[r2SCAN] B1 strontium selenide: cell volume V (Z = 4) = 247.4 Å³
[r2SCAN] V₆RuCo in Pm3̄: cell volume V (8 atoms) = 103.2 Å³
[PBE] Cs₅GdTeSe₃ in Pmn2₁: cell volume V (20 atoms) = 1077 Å³
[r2SCAN] WNi4Ir in F-43m: cell volume V (24 atoms) = 280.1 Å³
[r2SCAN] IrSiTe in Pbca: cell volume V = 460.3 Å³, number of formula units Z = 8, volume per atom = 19.18 Å³
[PBEsol] BaPbRu₂O₆ in P3m1: cell volume V (10 atoms) = 143.9 Å³
[PBE] W₂MoSi₃Ge₃ in C2: cell volume V = 261.8 Å³, number of atoms in the cell = 18
[PBEsol] AgNaTiO3 in C2/c: cell volume V (24 atoms) = 316.3 Å³, volume per atom = 13.18 Å³
[HISS] IrRh in P6̄m2: cell volume V (Z = 1) = 27.15 Å³
[optB88-vdW] CsSrBi in P4/nmm: cell volume V = 307.3 Å³, number of atoms in the cell = 6
[r²SCAN+rVV10] Na3VSe4 in Pnma: cell volume V (32 atoms) = 801.3 Å³, volume per atom = 25.04 Å³
[r2SCAN] BaSrAu in P2/m: cell volume V = 278.8 Å³, number of atoms in the cell = 6
[rVV10] Hg₂Cd in I4/mmm: cell volume V = 153.7 Å³, number of formula units Z = 2, volume per atom = 25.62 Å³
[r2SCAN] KTaF6 in Fm-3m: cell volume V = 754.0 Å³, number of atoms in the cell = 32
[PBEsol] Cu₂PBr in R3m: cell volume V (hexagonal axes, 12 atoms) = 231.9 Å³
[r2SCAN] In₂GaP₂Bi in Cm: cell volume V (12 atoms) = 327.9 Å³, volume per atom = 27.32 Å³
[PBEsol] AlGaV₂Se₈ in C2: cell volume V = 603.5 Å³, number of atoms in the cell = 24
[r²SCAN+rVV10] Mg₆NiPtPd₄ in I4/mmm: cell volume V = 363.8 Å³, number of atoms in the cell = 24
[PBEsol] Cu3Au-type TiPt₃: cell volume V = 59.10 Å³, number of formula units Z = 1
[WC] rock salt sodium fluoride: cell volume V (Z = 4) = 100.3 Å³
[r2SCAN] Na₂MnF₄ in P4₁22: cell volume V (Z = 4) = 394.8 Å³
[PET-OMAD-S (machine-learned potential)] AgRhPbS₄ in Imma: cell volume V = 577.9 Å³, number of formula units Z = 4
[PBEsol] YFeIn in C2/m: cell volume V (Z = 4) = 244.2 Å³, volume per atom = 20.35 Å³
[PET-OMAD-S (machine-learned potential)] RhLi₂Ga in P2₁/m: cell volume V (Z = 2) = 108.0 Å³
[PET-MAD-S 1.6 (machine-learned potential)] Cs₃KAu₂AsP in Pm: cell volume V = 275.8 Å³, number of atoms in the cell = 8, volume per atom = 34.48 Å³
[PBEsol] Y₂AlGaN₄ in C2/m: cell volume V = 184.7 Å³, number of atoms in the cell = 16
[r2SCAN] TaZn₃ in Pm3̄m: cell volume V (Z = 1) = 58.88 Å³
[rVV10] Hf₄TeSe₃ in I4mm: cell volume V (16 atoms) = 360.8 Å³, volume per atom = 22.55 Å³
[r2SCAN] CoFePd₃Ni₃ in P4mm: cell volume V (8 atoms) = 100.6 Å³
[r2SCAN] Cu6SeS3Cl4 in R3: cell volume V (hexagonal axes, Z = 3) = 874.1 Å³
[SevenNet-0 (machine-learned potential)] HgZn₄S₅ in R3m: cell volume V (hexagonal axes) = 644.3 Å³, number of formula units Z = 3
[PET-OMat-S (machine-learned potential)] K₃Ag₂AuAs₂ in P1: cell volume V (16 atoms) = 463.6 Å³